Computed values

| Crystal | Symmetry | Method | Unit cell volume [Å³] | Number of formula units Z |
|---|---|---|---|---|
| La3Ir9Pb2B4 | P6/mmm | r2SCAN | 292.7 | 1 |
| Y2WN4 | Fd-3m | r2SCAN | 794.1 | 8 |